First-principles data

We ran r2SCAN+rVV10 on the Y-Ir-Bi compound Y6IrBi2 (space group #189) and found that its compression modulus is 67 GPa. When the cadmium mercury zinc telluride Cd3HgZn2Te6 (space group #8) is calculated with PBEsol, the compression modulus is 44 GPa.